Calculated properties

LaYGa<sub>3</sub> (Cmcm); r2SCAN; nearest neighbours (Ga–Ga): 2.45 Å; nearest neighbours (Y–Ga): 3.05 Å; nearest neighbours (La–Ga): 3.28 Å
monoclinic RbMnTiCl6 (C2/c, No. 15); r2SCAN+U+rVV10; nearest neighbours (Ti–Cl): 2.43 Å; nearest neighbours (Mn–Cl): 2.51 Å; nearest neighbours (Rb–Cl): 3.23 Å
LaI2 (I4/mmm); r2SCAN+rVV10; nearest neighbours (La–I): 3.37 Å
Hf<sub>2</sub>Cu<sub>7</sub> (C2/m); r2SCAN; nearest neighbours (Cu–Cu): 2.37 Å; nearest neighbours (Hf–Cu): 2.76 Å